First-principles data

Pt-Au-Zn compound PtAuZn4 (space group C2/m, No. 12) by DFT (r2SCAN) => cell volume V (12 atoms) 208.8 Å³, volume per atom 17.40 Å³
Mg-Pt-In compound Mg2PtIn2 (space group Pn-3m, No. 224) by DFT (PBE) => cell volume V (10 atoms) 247.7 Å³
BeB2S4 (space group P42/m, No. 84) by DFT (r2SCAN) => cell volume V 336.0 Å³, number of formula units Z 2
niobium titanium molybdenum carbide Nb2TiMoC4 (space group I-4m2, No. 119) by DFT (r2SCAN) => cell volume V (Z = 2) 171.7 Å³
MnLi2SiS4 (space group I-4, No. 82) by DFT (r2SCAN) => cell volume V (16 atoms) 320.5 Å³
type-II clathrate Na3Si17 by revPBE+D3 => cell volume V (Z = 8) 3086 Å³, volume per atom 19.29 Å³
silver gold germanide AgAu6Ge (space group P4/mmm, No. 123) by DFT (r2SCAN) => cell volume V 140.9 Å³, number of formula units Z 1
magnesium zinc telluride MgZn5Te6 (space group Pmm2, No. 25) by N12 => cell volume V (Z = 1) 347.7 Å³
Rh9Zr2Sc5Y4B16 (space group P6/mmm, No. 191) by DFT (r2SCAN) => cell volume V 455.4 Å³, number of formula units Z 1, volume per atom 12.65 Å³
cadmium zinc tin arsenide CdZnSn2As4 (space group I-4, No. 82) by PBE0-1/3 => cell volume V 425.5 Å³, number of formula units Z 2
barium cobalt bismuth oxide BaCo2Bi2O (space group P4/mmm, No. 123) by DFT (PBE) => cell volume V 136.3 Å³, number of atoms in the cell 6
Hg2AsCl (space group R3m, No. 160) by DFT (LDA) => cell volume V (hexagonal axes) 334.9 Å³, number of formula units Z 3